Simulation summary

Br2 Ca1 H1 (space group No. 12) / r²SCAN+rVV10 / in-plane conduction-band effective mass: 0.87 m₀ / m_e* (DOS): 2.1 m₀ / effective density of states in the conduction band at room temperature: 7.4e+19 cm⁻³ / ΔE to next CB: 0.10 eV / hole effective mass: 2.4 m₀ / in-plane m_h*: 4.5 m₀
Eu1 Ni2 Si2 (space group No. 139) / r²SCAN / bare plasma frequency ω_pl: 3.90 eV / Fermi-surface rms average of v_F: 3.29 ×10⁵ m/s / bulk resistivity × electron mean free path: 11.6 ×10⁻¹⁶ Ω m² / minimum plasma frequency: 3.32 eV / plasma frequency along the direction where it is highest: 4.16 eV / electrical resistivity times electron mean free path (ρ·λ) for transport along the best axis: 10.5 ×10⁻¹⁶ Ω m²
GaAlSTe2 (space group Cc) / LDA / E_form: -0.56 eV per atom
Se2 Sn1 Sr1 (space group No. 26) / r²SCAN+rVV10 shifted to the HSE06 gap / refractive index n along [100] at λ = 589 nm: 4.49 / real part of the refractive index for E ∥ b at 589 nm: 3.84 / n_c(589 nm): 3.27
ScBr2Cl (space group C2/m) / r²SCAN+rVV10 / net magnetization: 0.00 μ_B/atom
Ba1 Bi1 Lu1 O6 Sr1 (space group No. 7) / r²SCAN / convex hull distance ΔE_hull: 12 meV/atom / cohesive energy: 5.41 eV per atom / D_calc: 7.79 g/cc / ΔE_f with SOC: -2.616 eV per atom
As2 Mg1 Sr2 (space group No. 72) / r²SCAN+rVV10 / V_zz(Sr): -4.07 ×10²¹ V/m² / strontium electric field gradient (EFG) asymmetry parameter: 0.53 / absolute value of eQV_zz/h at the strontium nucleus: 30.0 MHz / highest ν_NQR(Sr): 4.89 MHz / V_zz(Mg): 0.49 ×10²¹ V/m² / magnesium electric field gradient (EFG) asymmetry parameter: 0.20
orthorhombic KNbO₃(010)/orthorhombic Ca₃SiO(100) / r²SCAN+rVV10 / W_sep: 1.11 J/m2 / minimum interfacial distance: 2.25 Å
rock-salt YbS (space group Fm-3m) / OFR2 (remark: without LO-TO splitting) / top zone-centre optical mode: 237 cm-1; vs lab value: zone-centre TO phonon = 203 cm⁻¹ (77 K, IR)
Au2 O1 Y4 (space group No. 11) / r²SCAN / V_zz(O): 0.57 ×10²¹ V/m² / absolute value of eQV_zz/h at the oxygen nucleus: 0.354 MHz / highest ν_NQR(O): 0.104 MHz
bcc Mo(100) contact to tetragonal SrTiN₂(001) / r²SCAN+rVV10 with HSE06 band edges (remark: this method failed a lab check: a barrier's change between two metals on one substrate) / electron Schottky barrier: 0.0479 eV / hole Schottky barrier: 1.87 eV
Ir2 Sb1 Y5 (space group No. 140) / r²SCAN / mean Bader charge on yttrium atoms: 1.46 e / mean Bader charge on iridium atoms: -2.61 e / mean Bader charge on antimony atoms: -2.11 e